Simulation summary

1. LaMnRhP2 in I-4m2: r²SCAN modulus of rigidity 40.1 GPa, elastic modulus (E) 106 GPa, Poisson's ratio 0.32, density 6.67 g/cm^3, bulk modulus 96.4 GPa, Ranganathan–Ostoja-Starzewski anisotropy index 0.88
2. La₆FeSn₂S₁₄ in P3, trigonal: r²SCAN modulus of rigidity 23.0 GPa, elastic modulus (E) 61.0 GPa, Poisson's ratio 0.33, density 4.67 g/cm^3, bulk modulus 58.1 GPa, Ranganathan–Ostoja-Starzewski anisotropy index 0.75; vs experimental value: La3Fe0.5SnS7 (alloy, hexagonal, P63): density 4.752 g/cm³ (calculated from lattice parameters)
3. Sr₃RhN₃ in P6₃/m, hexagonal: r²SCAN modulus of rigidity 38 GPa, elastic modulus (E) 97 GPa
4. ordered In₀.₅Al₀.₅S in C2/c, monoclinic: r²SCAN+rVV10 modulus of rigidity 13.7 GPa, elastic modulus (E) 35.2 GPa, Poisson's ratio 0.28, density 3.60 g/cm^3, bulk modulus 23.4 GPa, Ranganathan–Ostoja-Starzewski anisotropy index 3.2
5. Bi₂Sb₂PoSe₂ in R-3m, rhombohedral: r²SCAN+D4 modulus of rigidity 20 GPa, elastic modulus (E) 51 GPa
6. tungsten trioxide (WO₃) in P4/nmm, tetragonal: r²SCAN modulus of rigidity 97.7 GPa, elastic modulus (E) 245 GPa, Poisson's ratio 0.25, density 6.90 g/cm^3, bulk modulus 149 GPa, Ranganathan–Ostoja-Starzewski anisotropy index 2.4; vs experimental value: WO3 (P21/c): density 7.16 g/cm³ (crystalline, approximate), bulk modulus 27 GPa
7. FeB-type hafnium monoboride in Pnma, orthorhombic: r²SCAN modulus of rigidity 174 GPa, elastic modulus (E) 406 GPa, Poisson's ratio 0.17, density 12.2 g/cm^3, bulk modulus 203 GPa, Ranganathan–Ostoja-Starzewski anisotropy index 0.13; vs experimental value: density 12.19 g/cm³ (orthorhombic, theoretical density)
8. Bi₂MnIrO₈ in Cmmm, orthorhombic: r²SCAN+U modulus of rigidity 64.7 GPa, elastic modulus (E) 166 GPa, Poisson's ratio 0.29, density 8.64 g/cm^3, bulk modulus 123 GPa, Ranganathan–Ostoja-Starzewski anisotropy index 2.5
9. dicalcium ferrite (Ca₂Fe₂O₅) in P-3m1, trigonal: r²SCAN+U modulus of rigidity 58 GPa, elastic modulus (E) 152 GPa
10. MgPtAuZn in I-4m2, tetragonal: r²SCAN modulus of rigidity 31.6 GPa, elastic modulus (E) 87.8 GPa, Poisson's ratio 0.39, density 12.9 g/cm^3, bulk modulus 134 GPa, Ranganathan–Ostoja-Starzewski anisotropy index 2.7
11. V₄MoMn₅ in P4/mmm, tetragonal: r²SCAN modulus of rigidity 72.7 GPa, elastic modulus (E) 174 GPa, Poisson's ratio 0.20, density 7.14 g/cm^3, bulk modulus 96.5 GPa, Ranganathan–Ostoja-Starzewski anisotropy index 0.08
12. ErRu2Ge2 in I4/mmm: r²SCAN modulus of rigidity 64.4 GPa, elastic modulus (E) 169 GPa, Poisson's ratio 0.31, density 9.83 g/cm^3, bulk modulus 152 GPa, Ranganathan–Ostoja-Starzewski anisotropy index 0.21